At the r²SCAN level, HfRhZn₂ intermetallic [#59] shows a colour parameter L* of 78, a CIELAB a* (+ red, − green) of -2, a b* value of 0.00 and a C* (CIELAB color) of 2. According to r²SCAN, Ca₃Pd₅Al₂ intermetallic [#127] has an electric field gradient (EFG) Vzz at aluminum nuclei of -1.06 ×10²¹ V/m², an Al quadrupolar asymmetry parameter ηQ of 0.48, an absolute value of eQV_zz/h at the aluminum nucleus of 3.77 MHz and a frequency of the uppermost Al NQR line of 1.09 MHz.